DFT results

r²SCAN+DMFT at 600 K predicts that V3(BO3)2 in Pnnm, No. 58 (double counting: following, bands: r2scan, kelvin: 600) has a magnetic-ion contribution to the states at the poorer edge of the DMFT gap (0 if there is no gap or a wide band sets it) of 72 %.
r²SCAN+DMFT at 600 K predicts that SrV3O8 in C2/m, No. 12 has a magnetic-ion contribution to the states at the poorer edge of the DMFT gap (0 if there is no gap or a wide band sets it) of 73 %.
PBEsol+DMFT at 600 K with a fixed double counting predicts that CaNiN in P4_2/mmc, No. 131 (double counting: fixed, bands: pbesol, kelvin: 600) has a magnetic-ion contribution to the states at the poorer edge of the DMFT gap (0 if there is no gap or a wide band sets it) of 0.00 %.
r²SCAN+DMFT at 600 K with a fixed double counting gives La3Rh4Zn4 in Immm, No. 71 a magnetic-ion contribution to the states at the poorer edge of the DMFT gap (0 if there is no gap or a wide band sets it) of 0.00 %.
PBEsol+DMFT at 600 K with a fixed double counting gives Co4Pd12S7 in I-43m, No. 217 (double counting: fixed, bands: pbesol, kelvin: 600) a magnetic-ion contribution to the states at the poorer edge of the DMFT gap (0 if there is no gap or a wide band sets it) of 0.00 %.
r²SCAN+DMFT at 600 K predicts that ZrNbO4 in P-42_1m, No. 113 has a magnetic-ion contribution to the states at the poorer edge of the DMFT gap (0 if there is no gap or a wide band sets it) of 0.00 %.
PBEsol+DMFT at 600 K with a fixed double counting predicts that V2Mn4Si5 in Ibam (double counting: fixed, kelvin: 600) has a magnetic-ion contribution to the states at the poorer edge of the DMFT gap (0 if there is no gap or a wide band sets it) of 0.00 %.
r²SCAN+DMFT at 600 K with a fixed double counting predicts that Ti7FeC6N2 in Fm-3m, No. 225 (double counting: fixed, bands: r2scan, kelvin: 600) has a magnetic-ion contribution to the states at the poorer edge of the DMFT gap (0 if there is no gap or a wide band sets it) of 0.00 %.
r²SCAN+DMFT at 600 K with a fixed double counting gives LaFeGa6 in P4/mmm, No. 123 (double counting: fixed, bands: r2scan, kelvin: 600) a magnetic-ion contribution to the states at the poorer edge of the DMFT gap (0 if there is no gap or a wide band sets it) of 0.00 %.
PBEsol+DMFT at 600 K with a fixed double counting gives LaYCo2Ni6B2 in P6/mmm, No. 191 (double counting: fixed, kelvin: 600) a magnetic-ion contribution to the states at the poorer edge of the DMFT gap (0 if there is no gap or a wide band sets it) of 0.00 %.
r²SCAN+DMFT at 600 K with a fixed double counting predicts that CaFe2O4-type NaTi2O4 has a magnetic-ion contribution to the states at the poorer edge of the DMFT gap (0 if there is no gap or a wide band sets it) of 0.00 %.
r²SCAN+DMFT at 600 K with a fixed double counting gives NdNiC2 in Amm2, No. 38 (double counting: fixed, bands: r2scan, kelvin: 600) (remark: 4f levels left out) a magnetic-ion contribution to the states at the poorer edge of the DMFT gap (0 if there is no gap or a wide band sets it) of 0.00 %.
r²SCAN+DMFT at 600 K with a fixed double counting gives Mn2IrPd in P4/mmm, No. 123 (double counting: fixed, kelvin: 600) a magnetic-ion contribution to the states at the poorer edge of the DMFT gap (0 if there is no gap or a wide band sets it) of 0.00 %.
PBEsol+DMFT at 600 K with a fixed double counting predicts that TaNb2C2 in R-3m, No. 166 has a magnetic-ion contribution to the states at the poorer edge of the DMFT gap (0 if there is no gap or a wide band sets it) of 0.00 %.
PBEsol+DMFT at 600 K with a fixed double counting gives HfMnAl in Imma, No. 74 (double counting: fixed, bands: pbesol, kelvin: 600) a magnetic-ion contribution to the states at the poorer edge of the DMFT gap (0 if there is no gap or a wide band sets it) of 0.00 % and an average long-lived magnetic moment of the Mn atoms from DMFT of 1.92 Bohr magnetons.
r²SCAN+DMFT at 600 K with U = 5.1 eV, J = 0.88 eV and a fixed double counting gives CrSi in P2_13, No. 198 (u: 5.1, j: 0.88, double counting: fixed, bands: r2scan, kelvin: 600) a magnetic-ion contribution to the states at the poorer edge of the DMFT gap (0 if there is no gap or a wide band sets it) of 0.00 %.
PBEsol+DMFT at 600 K with a fixed double counting gives Cr6PdGa4 in I4/mmm, No. 139 (double counting: fixed, bands: pbesol, kelvin: 600) a magnetic-ion contribution to the states at the poorer edge of the DMFT gap (0 if there is no gap or a wide band sets it) of 0.00 %.
PBEsol+DMFT at 600 K with a fixed double counting predicts that Ni2N in P4/mmm has a magnetic-ion contribution to the states at the poorer edge of the DMFT gap (0 if there is no gap or a wide band sets it) of 0.00 %.
PBEsol+DMFT at 600 K with a fixed double counting predicts that LaTi2Pd2 in C2/m, No. 12 (double counting: fixed, bands: pbesol, kelvin: 600) has a magnetic-ion contribution to the states at the poorer edge of the DMFT gap (0 if there is no gap or a wide band sets it) of 0.00 %.
r²SCAN+DMFT at 600 K with a fixed double counting predicts that Pt4Si in Pbcm, No. 57 (double counting: fixed, bands: r2scan, kelvin: 600) has a magnetic-ion contribution to the states at the poorer edge of the DMFT gap (0 if there is no gap or a wide band sets it) of 0.00 %.
PBEsol+DMFT at 600 K gives GdTiO3 in Pnma, No. 62 a magnetic-ion contribution to the states at the poorer edge of the DMFT gap (0 if there is no gap or a wide band sets it) of 84 %.
PBEsol+DMFT at 600 K with J = 1.1 eV and a fixed double counting predicts that MnCo3Ga12 in Amm2, No. 38 (j: 1.1, double counting: fixed, bands: pbesol, kelvin: 600) has a magnetic-ion contribution to the states at the poorer edge of the DMFT gap (0 if there is no gap or a wide band sets it) of 0.00 %.
r²SCAN+DMFT at 600 K with a fixed double counting predicts that inverse Heusler Fe2CoSi in F-43m has a magnetic-ion contribution to the states at the poorer edge of the DMFT gap (0 if there is no gap or a wide band sets it) of 0.00 % and an average long-lived magnetic moment of the Fe atoms from DMFT of 1.50 Bohr magnetons.
r²SCAN+DMFT at 600 K with a fixed double counting gives sigma-phase Ta2Al (double counting: fixed, bands: r2scan, kelvin: 600) a magnetic-ion contribution to the states at the poorer edge of the DMFT gap (0 if there is no gap or a wide band sets it) of 0.00 %.
r²SCAN+DMFT at 600 K with a fixed double counting gives MnCu2Ag in Fm-3m (double counting: fixed, bands: r2scan, kelvin: 600) a magnetic-ion contribution to the states at the poorer edge of the DMFT gap (0 if there is no gap or a wide band sets it) of 0.00 % and an average long-lived magnetic moment of the Mn atoms from DMFT of 3.62 Bohr magnetons.
r²SCAN+DMFT at 600 K with a fixed double counting gives TiV2C2 in Immm a magnetic-ion contribution to the states at the poorer edge of the DMFT gap (0 if there is no gap or a wide band sets it) of 0.00 %.
PBEsol+DMFT at 600 K with a fixed double counting gives Nb5Si3 in I4/mcm, No. 140 a magnetic-ion contribution to the states at the poorer edge of the DMFT gap (0 if there is no gap or a wide band sets it) of 0.00 %.
PBEsol+DMFT at 600 K with U = 3 eV gives KCrF3 in C2/m (u: 3.0, double counting: following, bands: pbesol, kelvin: 600) a magnetic-ion contribution to the states at the poorer edge of the DMFT gap (0 if there is no gap or a wide band sets it) of 91 %.
PBEsol+DMFT at 600 K gives LiCoN in Pnma, No. 62 (double counting: following, bands: pbesol, kelvin: 600) a magnetic-ion contribution to the states at the poorer edge of the DMFT gap (0 if there is no gap or a wide band sets it) of 0.00 %.
r²SCAN+DMFT at 600 K with a fixed double counting gives Ni2VSb in P6_3/mmc, No. 194 (double counting: fixed, bands: r2scan, kelvin: 600) a magnetic-ion contribution to the states at the poorer edge of the DMFT gap (0 if there is no gap or a wide band sets it) of 0.00 %.
PBEsol+DMFT at 600 K gives Cu4PdAl5O10 in C2/m, No. 12 a magnetic-ion contribution to the states at the poorer edge of the DMFT gap (0 if there is no gap or a wide band sets it) of 0.00 %.
r²SCAN+DMFT at 600 K with a fixed double counting predicts that KLiMn5Cu2As5 in P4/nmm, No. 129 (double counting: fixed, kelvin: 600) has a magnetic-ion contribution to the states at the poorer edge of the DMFT gap (0 if there is no gap or a wide band sets it) of 0.00 %.